diffusion Monte Carlo on cohesion (with LDA's fixed nodes, against r²SCAN+rVV10) gives BaBe$_2$N$_2$ (I4/mcm, tetragonal) a change in cohesive energy on going from DFT to diffusion QMC of -0.27 eV atom⁻¹. diffusion Monte Carlo on cohesion (with LDA's fixed nodes, against r²SCAN+rVV10) predicts that CdI2-type magnesium diiodide has a change in cohesive energy on going from DFT to diffusion QMC of -0.10 eV atom⁻¹. diffusion Monte Carlo on cohesion (with LDA's fixed nodes, against r²SCAN) predicts that CaBe2AsP (P3m1) has a change in cohesive energy on going from DFT to diffusion QMC of -0.29 eV atom⁻¹. diffusion Monte Carlo on cohesion (with LDA's fixed nodes, against r²SCAN+rVV10) predicts that AsSeI (P3m1) has a change in cohesive energy on going from DFT to diffusion QMC of -0.26 eV atom⁻¹. diffusion Monte Carlo on cohesion (with LDA's fixed nodes, against r²SCAN+rVV10) predicts that antimony telluride iodide (P3m1, trigonal) has a change in cohesive energy on going from DFT to diffusion QMC of -0.19 eV atom⁻¹. diffusion Monte Carlo on cohesion (with LDA's fixed nodes, against r²SCAN+rVV10) gives Sb2O5 (C2/c) a change in cohesive energy on going from DFT to diffusion QMC of -0.04 eV atom⁻¹.